Q: What does HSE06 with spin–orbit coupling give for free holes in monoclinic TiZr2Se6 (space group C2/m, monoclinic)?
A: The Seebeck coefficient S at T = 600 K and doping concentration 1e+18 cm⁻³ is 321 μV/K, the Seebeck coefficient S at T = 600 K and doping concentration 1e+19 cm⁻³ is 330 μV/K, the Seebeck coefficient S at T = 600 K and doping concentration 1e+20 cm⁻³ is 168 μV/K and the Seebeck coefficient S at T = 600 K and doping concentration 1e+21 cm⁻³ is 55 μV/K.

Q: What does r2SCAN with spin–orbit coupling give for free holes in euclase (BeAlSiO5H)?
A: The Seebeck coefficient S at T = 600 K and doping concentration 1e+18 cm⁻³ is 786 μV/K, the Seebeck coefficient S at T = 600 K and doping concentration 1e+19 cm⁻³ is 588 μV/K, the Seebeck coefficient S at T = 600 K and doping concentration 1e+20 cm⁻³ is 389 μV/K and the Seebeck coefficient S at T = 600 K and doping concentration 1e+21 cm⁻³ is 190 μV/K.

Q: What does HSE06 with spin–orbit coupling give for mobile electrons in rhombohedral Ca4GeSi (space group R-3m, rhombohedral)?
A: The Seebeck coefficient S at T = 600 K and doping concentration 1e+18 cm⁻³ is -564 μV/K, the Seebeck coefficient S at T = 600 K and doping concentration 1e+19 cm⁻³ is -368 μV/K, the Seebeck coefficient S at T = 600 K and doping concentration 1e+20 cm⁻³ is -183 μV/K and the Seebeck coefficient S at T = 600 K and doping concentration 1e+21 cm⁻³ is -61 μV/K.

Task: estimate the r2SCAN with spin–orbit coupling result for free holes in rhombohedral Bi2Sb2Te3Se3 (space group R3m, rhombohedral) (remark: The undoped crystal's own electrons and holes change the coefficient by 10 μV/K or more up to 10¹⁹ per cm³ at 300 K, up to 10²⁰ at 600 K and up to 10²⁰ at 900 K, and the second set's often at heavier doping and lower temperature too. Those values hang on the gap, and on giving electrons and holes the same relaxation time. r2SCAN usually makes a gap too narrow. HSE06 gives these bands a gap of 0.06 eV).
Answer: Seebeck coefficient S at T = 600 K and doping concentration 1e+20 cm⁻³ 199 μV/K

Task: estimate the HSE06 with spin–orbit coupling result for mobile electrons in tetragonal Ga2Se5 (space group I4/m, tetragonal).
Answer: Seebeck coefficient S at T = 600 K and doping concentration 1e+18 cm⁻³ -626 μV/K, Seebeck coefficient S at T = 600 K and doping concentration 1e+19 cm⁻³ -429 μV/K, Seebeck coefficient S at T = 600 K and doping concentration 1e+20 cm⁻³ -246 μV/K and Seebeck coefficient S at T = 600 K and doping concentration 1e+21 cm⁻³ -97 μV/K

Task: estimate the r2SCAN with spin–orbit coupling result for mobile electrons in orthorhombic copper(III) oxide (space group Fdd2, orthorhombic) (remark: The undoped crystal's own electrons and holes change the coefficient by 10 μV/K or more up to 10¹⁸ per cm³ at 300 K, up to 10²⁰ at 600 K and up to 10²⁰ at 900 K, and the second set's often at heavier doping and lower temperature too. Those values hang on the gap, and on giving electrons and holes the same relaxation time. r2SCAN usually makes a gap too narrow. HSE06 gives these bands a gap of 1.52 eV).
Answer: Seebeck coefficient S at T = 600 K and doping concentration 1e+18 cm⁻³ -318 μV/K, Seebeck coefficient S at T = 600 K and doping concentration 1e+19 cm⁻³ -330 μV/K, Seebeck coefficient S at T = 600 K and doping concentration 1e+20 cm⁻³ -300 μV/K and Seebeck coefficient S at T = 600 K and doping concentration 1e+21 cm⁻³ -129 μV/K

Task: estimate the HSE06 with spin–orbit coupling result for mobile electrons in rhombohedral Al6C3N2 (space group R-3m, rhombohedral).
Answer: Seebeck coefficient S at T = 600 K and doping concentration 1e+18 cm⁻³ -278 μV/K, Seebeck coefficient S at T = 600 K and doping concentration 1e+19 cm⁻³ -346 μV/K, Seebeck coefficient S at T = 600 K and doping concentration 1e+20 cm⁻³ -208 μV/K and Seebeck coefficient S at T = 600 K and doping concentration 1e+21 cm⁻³ -42 μV/K

Task: estimate the r2SCAN with spin–orbit coupling result for mobile electrons in monoclinic copper germanium selenide (space group Cc, monoclinic) (remark: The undoped crystal's own electrons and holes change the coefficient by 10 μV/K or more up to 10¹⁸ per cm³ at 300 K, up to 10²⁰ at 600 K and up to 10²⁰ at 900 K, and the second set's often at heavier doping and lower temperature too. Those values hang on the gap, and on giving electrons and holes the same relaxation time. r2SCAN usually makes a gap too narrow. HSE06 gives these bands a gap of 0.42 eV).
Answer: Seebeck coefficient S at T = 600 K and doping concentration 1e+18 cm⁻³ -45 μV/K, Seebeck coefficient S at T = 600 K and doping concentration 1e+19 cm⁻³ -87 μV/K, Seebeck coefficient S at T = 600 K and doping concentration 1e+20 cm⁻³ -150 μV/K and Seebeck coefficient S at T = 600 K and doping concentration 1e+21 cm⁻³ -64 μV/K

Task: estimate the r2SCAN with spin–orbit coupling result for mobile electrons in α-tungsten(VI) oxide (space group P4/ncc, tetragonal).
Answer: Seebeck coefficient S at T = 600 K and doping concentration 1e+18 cm⁻³ -578 μV/K, Seebeck coefficient S at T = 600 K and doping concentration 1e+19 cm⁻³ -379 μV/K, Seebeck coefficient S at T = 600 K and doping concentration 1e+20 cm⁻³ -182 μV/K and Seebeck coefficient S at T = 600 K and doping concentration 1e+21 cm⁻³ -33 μV/K

Task: estimate the r2SCAN with spin–orbit coupling result for free holes in rhombohedral SiP2Se6 (space group R3, rhombohedral) (remark: The undoped crystal's own electrons and holes change the coefficient by 10 μV/K or more up to 10¹⁸ per cm³ at 900 K, and the second set's often at heavier doping and lower temperature too. Those values hang on the gap, and on giving electrons and holes the same relaxation time. r2SCAN usually makes a gap too narrow. HSE06 gives these bands a gap of 1.72 eV).
Answer: Seebeck coefficient S at T = 600 K and doping concentration 1e+18 cm⁻³ 788 μV/K, Seebeck coefficient S at T = 600 K and doping concentration 1e+19 cm⁻³ 589 μV/K, Seebeck coefficient S at T = 600 K and doping concentration 1e+20 cm⁻³ 391 μV/K and Seebeck coefficient S at T = 600 K and doping concentration 1e+21 cm⁻³ 196 μV/K

Q: What does HSE06 with spin–orbit coupling give for mobile electrons in orthorhombic zirconium diarsenide (space group Pnma, orthorhombic)?
A: The Seebeck coefficient S at T = 600 K and doping concentration 1e+18 cm⁻³ is -8 μV/K, the Seebeck coefficient S at T = 600 K and doping concentration 1e+19 cm⁻³ is -9 μV/K, the Seebeck coefficient S at T = 600 K and doping concentration 1e+20 cm⁻³ is -12 μV/K and the Seebeck coefficient S at T = 600 K and doping concentration 1e+21 cm⁻³ is -27 μV/K.

Task: estimate the HSE06 with spin–orbit coupling result for mobile electrons in triclinic KC6O3NH2Cl2 (space group P-1, triclinic) (remark: The electrons are so heavy that they may hop rather than move in bands, which the calculation assumes).
Answer: Seebeck coefficient S at T = 600 K and doping concentration 1e+18 cm⁻³ -753 μV/K, Seebeck coefficient S at T = 600 K and doping concentration 1e+19 cm⁻³ -554 μV/K, Seebeck coefficient S at T = 600 K and doping concentration 1e+20 cm⁻³ -356 μV/K and Seebeck coefficient S at T = 600 K and doping concentration 1e+21 cm⁻³ -156 μV/K

Q: What does r2SCAN with spin–orbit coupling give for free holes in monoclinic MoSr3O6 (space group C2/m, monoclinic)?
A: The Seebeck coefficient S at T = 600 K and doping concentration 1e+18 cm⁻³ is 790 μV/K, the Seebeck coefficient S at T = 600 K and doping concentration 1e+19 cm⁻³ is 592 μV/K, the Seebeck coefficient S at T = 600 K and doping concentration 1e+20 cm⁻³ is 397 μV/K and the Seebeck coefficient S at T = 600 K and doping concentration 1e+21 cm⁻³ is 218 μV/K.

Q: What does HSE06 with spin–orbit coupling give for holes in Sb2OTe2 (space group C2/m)?
A: The Seebeck coefficient S at T = 600 K and doping concentration 1e+18 cm⁻³ is -115 μV/K, the Seebeck coefficient S at T = 600 K and doping concentration 1e+19 cm⁻³ is 216 μV/K, the Seebeck coefficient S at T = 600 K and doping concentration 1e+20 cm⁻³ is 252 μV/K and the Seebeck coefficient S at T = 600 K and doping concentration 1e+21 cm⁻³ is 74 μV/K.

Q: What does HSE06 with spin–orbit coupling give for free holes in hexagonal W2SeS3 (space group P-6m2, hexagonal)?
A: The Seebeck coefficient S at T = 600 K and doping concentration 1e+18 cm⁻³ is 480 μV/K, the Seebeck coefficient S at T = 600 K and doping concentration 1e+19 cm⁻³ is 282 μV/K, the Seebeck coefficient S at T = 600 K and doping concentration 1e+20 cm⁻³ is 110 μV/K and the Seebeck coefficient S at T = 600 K and doping concentration 1e+21 cm⁻³ is 54 μV/K.

Q: What does HSE06 with spin–orbit coupling give for free holes in orthorhombic cadmium orthosilicate (space group Fddd, orthorhombic)?
A: The Seebeck coefficient S at T = 600 K and doping concentration 1e+18 cm⁻³ is 818 μV/K, the Seebeck coefficient S at T = 600 K and doping concentration 1e+19 cm⁻³ is 620 μV/K, the Seebeck coefficient S at T = 600 K and doping concentration 1e+20 cm⁻³ is 424 μV/K and the Seebeck coefficient S at T = 600 K and doping concentration 1e+21 cm⁻³ is 239 μV/K.